Crystal	Theory	Volume of the unit cell (Z = 1) [Å³]
CsCl-type rhodium aluminide	AM05	26.21